{"compound": "trigonal MnNaCsCl₆", "space_group": "P312, No. 149", "method": "r2SCAN+U+rVV10", "closest Mn–Cl contact distance [Å]": 2.29, "closest Na–Cl contact distance [Å]": 2.73, "closest Cs–Cl contact distance [Å]": 3.41}
{"compound": "TiAl (101) with a monoclinic HfZrO₄ (102̄) overlayer", "method": "r2SCAN+rVV10", "remark": "this method missed its lab check", "high-frequency relative permittivity ε_∞ of the film normal to the interface": 4.85}
{"compound": "cubic AlZn₃Tb₄", "space_group": "Im3̄m, No. 229", "method": "r2SCAN, for the best-conducting or the mean polarisation", "remark": "above a zero of ε1 at 0.84 eV that is too damped to count", "lowest plasmon excitation energy (polarization-averaged or polarized along the best-conducting direction) [eV]": 13.02}
{"compound": "rhombohedral La₂O₃", "space_group": "R3̄c, No. 167", "method": "r2SCAN meta-GGA", "max. polar LO freq. [cm^-1]": 546}
{"compound": "monoclinic TbKSiS₄", "space_group": "P2₁, No. 4", "method": "r2SCAN+rVV10", "remark": "4f levels left out", "energy above the convex hull [meV atom⁻¹]": 0.0, "ρ [g/cm³]": 3.48}
{"compound": "Cs8Au3Br4F", "space_group": "R-3m", "method": "r2SCAN+rVV10", "F 2p PDOS per atom integrated over occupied states": 5.8, "occupied F 2p band center relative to the valence band maximum [eV]": -1.71}
{"compound": "LiH2AsO4", "space_group": "Pna21", "system": "at 300 K", "method": "r2SCAN meta-GGA", "phonon thermal conductivity [W/(m·K)]": 1.9, "isotopically pure lattice thermal conductivity [W/(m·K)]": 1.9, "lattice thermal conductivity at a crystallite size of 100 nm [W/(m·K)]": 1.5, "thermal diffusivity α (lattice only) [mm²/s]": 0.90, "volumetric heat capacity at constant volume [MJ/(m³ K)]": 2.10, "heat-capacity-weighted anharmonic linewidth (% of frequency)": 4.7}
{"compound": "ScSe2", "space_group": "C2/m", "system": "at 300 K", "method": "r2SCAN meta-GGA", "κ-weighted median phonon group velocity for transport along the most conductive direction [km/s]": 1.8, "median phonon lifetime (heat-carrying modes, κ_max direction) [ps]": 11}
{"compound": "WCo2Ni", "space_group": "P4/mmm", "method": "r2SCAN meta-GGA", "lowest optical-branch frequency at the BZ center (negative for an imaginary mode) [cm^-1]": 136.8}
{"compound": "tetragonal Ga₂V₅Ti", "space_group": "P4̄m2, No. 115", "method": "r2SCAN meta-GGA", "average QTAIM atomic volume of Ti [Å3]": 11.2, "average QTAIM atomic volume of V [Å3]": 13.3, "average QTAIM atomic volume of Ga [Å3]": 18.9}
{"compound": "Fm-3m Al(110) on Fm-3m Li3Sb(110)", "method": "r2SCAN+rVV10", "shortest interatomic distance across the interface [Å]": 2.74, "interface dipole potential [eV]": 0.537}
{"compound": "monoclinic Au₄Ba", "space_group": "C2/m, No. 12", "method": "r2SCAN meta-GGA", "Ba 5p PDOS per atom integrated over occupied states": 6.0, "normalized first moment of the occupied Ba 5p projected density of states about E_F [eV]": -13.52, "Au 5d PDOS per atom integrated over occupied states": 9.8, "normalized first moment of the occupied Au 5d projected density of states about E_F [eV]": -4.00}